{"formula": "orthorhombic Ru2CoNiSi4", "sg": "Cmmm, no. 65", "xc": "SevenNet-0 (machine-learned potential)", "remark": "without LO-TO splitting", "highest zone-center phonon frequency [cm-1]": 301}
{"formula": "Sm2Ta2O7Cl2", "sg": "C2/m", "xc": "DFT (r2SCAN)", "mean electron effective mass [m_e]": 2.60}
{"formula": "triclinic Ni5Cu2Zn2", "sg": "P-1, no. 2", "xc": "r2SCAN with spin–orbit coupling", "magnetic anisotropy constant [MJ/m³]": 0.25, "magnetic anisotropy energy [meV per magnetic atom]": 0.040, "spin magnetisation [T]": 0.17}
{"formula": "monoclinic Sc3Mg2Zn2", "sg": "C2/m, no. 12", "xc": "DFT (r2SCAN)", "reflectance (450 nm) [%]": 49, "reflectance (550 nm) [%]": 52, "reflectance (633 nm) [%]": 54, "reflectance (650 nm) [%]": 54}
{"formula": "hexagonal U3VSb5", "sg": "P63/mcm, no. 193", "xc": "DFT (r2SCAN)", "magnetisation [T]": 0.51, "spin polarisation at Fermi level [%]": 65}
{"formula": "monoclinic Ba2Ca3Bi4", "sg": "P21/c, no. 14", "case": "electrons", "xc": "r2SCAN with spin–orbit coupling", "remark": "The undoped crystal's own electrons and holes change the coefficient by 10 μV/K or more up to 10¹⁸ per cm³ at 300 K, up to 10²⁰ at 600 K and up to 10²⁰ at 900 K, and the second set's often at heavier doping and lower temperature too. Those values, of which some even have their sign reversed, hang on the gap, and on giving electrons and holes the same relaxation time. r2SCAN usually makes a gap too narrow. HSE06 gives these bands a gap of 0.31 eV", "Seebeck coefficient at 900 K (doping 1e+18 per cm³) [μV/K]": 110, "Seebeck coefficient at 900 K (doping 1e+19 per cm³) [μV/K]": 100, "Seebeck coefficient at 900 K (doping 1e+20 per cm³) [μV/K]": -25, "Seebeck coefficient at 900 K (doping 1e+21 per cm³) [μV/K]": -144}
{"formula": "orthorhombic Nb4Mn3Fe", "sg": "Pmmm, no. 47", "xc": "PBEsol+DMFT", "largest lasting moment of a d shell in the paramagnet [μB]": 0.782, "largest instantaneous moment of a d shell [μB]": 1.851, "mass enhancement of the quasiparticles": 1.627}
{"formula": "monoclinic ordered AgInTe1.5Se0.5", "sg": "C2, no. 5", "xc": "r2SCAN with spin–orbit coupling", "remark": "The undoped crystal's own electrons and holes change the coefficient by 10 μV/K or more up to 10¹⁸ per cm³ at 600 K and up to 10¹⁹ at 900 K, and the second set's often at heavier doping and lower temperature too. Those values, of which some even have their sign reversed, hang on the gap, and on giving electrons and holes the same relaxation time. r2SCAN usually makes a gap too narrow. HSE06 gives these bands a gap of 0.79 eV", "undoped Seebeck coefficient (300 K) [μV/K]": -505, "undoped Seebeck coefficient (600 K) [μV/K]": -257, "undoped Seebeck coefficient (900 K) [μV/K]": -173}
{"formula": "hexagonal PtSb(10-10) contact on cubic LiI(100)", "xc": "r2SCAN+rVV10 with HSE06 band edges", "remark": "this method failed a lab check: a barrier's change between two metals on one substrate", "electron barrier [eV]": 3.38, "hole barrier [eV]": 1.58}
{"formula": "monoclinic La4MnCl5", "sg": "C2/m, no. 12", "xc": "r2SCAN+rVV10", "nearest neighbours (La–Mn) [Å]": 2.45, "nearest neighbours (La–Cl) [Å]": 2.90}
{"formula": "hexagonal titanium aluminum carbide 312 (Ti3AlC2)", "sg": "P63/mmc, no. 194", "xc": "rVV10", "elastic constant C33 [GPa]": 292, "elastic constant C44 [GPa]": 119, "elastic constant C66 [GPa]": 136}
{"formula": "orthorhombic Sc3Sb2Se", "sg": "Immm, no. 71", "case": "-3.6% uniaxial strain parallel to [100]", "xc": "vdW-DF-cx", "density of states within about 0.2 eV of the Fermi level [states/eV per atom]": 0.387}
{"formula": "orthorhombic La2MnCoSi6", "sg": "Amm2, no. 38", "xc": "BLYP", "computed band gap [eV]": 0.00}
{"formula": "Ti2Sn(PO4)3", "sg": "R-3c", "xc": "r2SCAN+U", "site moments (Ti) [μB]": 0.38}
{"formula": "hexagonal NiVSb2", "sg": "P63/mmc, no. 194", "xc": "hybrid DFT (HSE06)", "volume [Å³/atom]": 17.9}
{"formula": "SiO2 glass", "case": "point defect Ni_i, average over sites", "xc": "hybrid DFT (HSE06)", "remark": "this method missed its lab check; a learned potential made the glass; HSE06 spreads holes too much in silica", "vertical level above valence band (charge 0 to +1) [eV]": 2.71, "vertical level below conduction band (charge 0 to +1) [eV]": 4.78}